DFT results

Q: What does an optimally tuned hybrid (PBE-based) give for Tb2O2Se (space group P-3m1) (remark: 4f levels left out)?
A: The computed smallest vertical gap minus fundamental gap at the optimally tuned hybrid level is 0.23 eV, the tuned short-range Hartree–Fock exchange fraction is 36.2 % and the ⟨r²⟩ − ⟨r⟩² of the Wannier function used for tuning is 2.47 Å².

Q: What does an optimally tuned hybrid (PBE-based, with a spin-orbit correction) give for BeZnTe2 (space group I-42d)?
A: The computed smallest vertical gap minus fundamental gap at the optimally tuned hybrid level is 0.02 eV.

Q: What does an optimally tuned hybrid (PBE-based, with a spin-orbit correction) give for Rb2B10O14(OH)4·H2O (space group P-1)?
A: The computed smallest vertical gap minus fundamental gap at the optimally tuned hybrid level is 0.07 eV.

Q: What does an optimally tuned hybrid (PBE-based, with a spin-orbit correction) give for Ba2ZnAs2 (space group Ibam)?
A: The computed smallest vertical gap minus fundamental gap at the optimally tuned hybrid level is 0.10 eV.